Simulation summary

We ran r2SCAN+rVV10 on cubic CrN(100) covered by cubic PrMg(110) and found that its shortest distance across is 2.18 Å and its interface dipole is -0.51 eV.
We ran r2SCAN+rVV10 on cubic InP(110) covered by tetragonal IrO2(101) and found that its shortest distance across is 1.66 Å and its interface dipole is 0.70 eV.
When cubic MgSc2S4(100) covered by orthorhombic GeAsSe(001) is calculated with r2SCAN+rVV10, the shortest distance across is 2.77 Å.
When orthorhombic ScAlN2(010) [wurtzite (10-10)] covered by cubic Nb(100) is calculated with r2SCAN+rVV10, the shortest distance across is 2.08 Å and the interface dipole is 1.67 eV.
We ran r2SCAN+rVV10 on tetragonal AgTaF6(102) covered by trigonal SiO2(01-11) and found that its shortest distance across is 1.58 Å.
We ran r2SCAN+rVV10 on tetragonal Ag2ZnSnS4(001) covered by cubic Fe(100) and found that its shortest distance across is 2.36 Å and its interface dipole is 0.12 eV.
We ran r2SCAN+rVV10 on orthorhombic SrCaGe(100) covered by cubic Si(111) and found that its shortest distance across is 2.65 Å.
We ran r2SCAN+rVV10 on orthorhombic Si2N2O(100) covered by orthorhombic GdScO3(110) and found that its shortest distance across is 1.62 Å.